DFT results

Compound; Symmetry; Theory; Result
Rb3ReF8; P6_3mc; r²SCAN; "E above hull 0.0 meV atom⁻¹; E_coh 4.20 eV per atom; calculated density 4.78 g/cc; formation energy per atom including spin-orbit coupling -2.790 eV per atom"
SrYAlSe4; P2_1/m; r2SCAN+rVV10; "E above hull 72 meV atom⁻¹; E_coh 4.78 eV per atom; calculated density 4.68 g/cc"
Zn2MnSiO6; P2_1; r2SCAN+U; "E above hull 84 meV atom⁻¹; calculated density 4.69 g/cc"
La3YN4; Pm-3m; r²SCAN; "E above hull 74 meV atom⁻¹; E_coh 5.95 eV per atom; calculated density 6.57 g/cc"
CsVSeS2; P-1; r2SCAN+rVV10; "E above hull 4 meV atom⁻¹; E_coh 4.09 eV per atom; calculated density 3.90 g/cc"
BaNiF5; P2_12_12_1; r2SCAN+U; "E above hull 0.0 meV atom⁻¹; calculated density 5.10 g/cc"
CaCu2O2; I41/amd; r²SCAN; "E above hull 71 meV atom⁻¹; E_coh 4.65 eV per atom; calculated density 5.07 g/cc"
BaSr2CoF8; P2/m; r2SCAN+U; "E above hull 87 meV atom⁻¹; calculated density 4.63 g/cc"